Calculated properties

r2SCAN shifted to the HSE06 gap predicts that KPdPaS3 (Cmcm, No. 63) has a refractive index at long wavelengths of 2.73, an electronic permittivity of 7.44, a refractive index at 589 nm of 3.47, a birefringence at long wavelengths of 0.663, a birefringence at 589 nm of 1.994 and an onset of direct absorption at 1 per μm of 1.90 eV.

r2SCAN+rVV10 and r2SCAN gives BaS2 (Immm) a strongest infrared line of 156 cm-1, a strongest infrared line's intensity of 217 km/mol, a total infrared intensity of 494 km/mol and a highest polar longitudinal frequency of 233 cm-1.

r2SCAN+rVV10 shifted to the HSE06 gap gives Al(SH)S (Cmc2_1, No. 36) a refractive index at long wavelengths of 2.16, an electronic permittivity of 4.67, a refractive index at 589 nm of 2.23, a birefringence at long wavelengths of 0.117, a birefringence at 589 nm of 0.131 and a Abbe number of 25.

r2SCAN+U gives SrFe2(SeO3)4 (P2/m) (at 600 K) a lattice thermal conductivity of 1.8 W/(m K), an isotopically pure lattice thermal conductivity of 1.8 W/(m K), a lattice thermal conductivity in 100 nm grains of 1.6 W/(m K), a lattice thermal diffusivity of 0.69 mm²/s, an isochoric heat capacity of 2.63 MJ/(m³ K) and a heat capacity weighted anharmonic linewidth percent of frequency of 5.7.